When LiLa3Ge3 (C2/m) is calculated with r²SCAN, the magnetic moment is 0.00 μB/formula unit. We ran PBE on Lu2Pd2Pb (P4/mbm) and found that its magnetic moment is 0.00 μB/formula unit.